According to r2SCAN+U, triclinic Fe₃F₈·2H₂O in #2 has a C44 of 25.6 GPa, a C55 of 24.5 GPa, a C66 of 66.2 GPa, a C14 of 5.4 GPa, a C15 of 1.9 GPa and a C16 of -8.7 GPa. At the r²SCAN level, Ho2MgGe2 in P4/mbm shows a Ho 5d orbital occupancy per atom of 2.3, a holmium 5d band centre (filled states only, Fermi level at zero) of -2.22 eV, a Ge 4s orbital occupancy per atom of 1.4, a germanium 4s band centre (filled states only, Fermi level at zero) of -8.87 eV, a Ge 4p orbital occupancy per atom of 3.2 and a germanium 4p band centre (filled states only, Fermi level at zero) of -2.73 eV. According to r²SCAN, ErBiW2O9 in Pnma has an electron effective mass along [001] of 0.71 m_e, an effective mass of electrons along the crystallographic b axis of 2.5 m_e and a m_e* along a of 29 m_e. At the GGA-PBEsol level, the (110) surface of AgCu5Zn4 in P4/mmm (6.2 Å film) (remark: doubtful: the cells may differ in a second way, such as a distortion that only some of them made, so their differences needn't come from the stated change) shows a specific surface energy of 1.33 J m⁻². At the GGA-PBEsol level, tetragonal RuCoNiAl₃ in #99 (remark: doubtful) shows a free-carrier plasma energy in the c direction of 3.393 eV. At the r2SCAN+rVV10 level, orthorhombic ordered RbBaSb₀.₅P₀.₅ in #35 shows an average volume per atom of 45.6 Å3/atom. According to GGA-PBEsol, trigonal Hf₃O in #162 has a volumetric mass density of 13.61 g/cm^3, a ΔE vs. competing phases of 26 meV per atom and a density of states at the Fermi energy of 0.57 per eV per atom. According to r²SCAN, a-Ni₁₀Ta₄₆Ti₄₄ (remark: a learned potential made the glass; some cells are partly ordered; this method failed its lab check) has a total thermal conductivity (300 K) of 5.23 W m⁻¹ K⁻¹, a thermal conductivity (electronic, 300 K) of 4.76 W m⁻¹ K⁻¹ and a κ_lat at room temperature of 0.47 W m⁻¹ K⁻¹.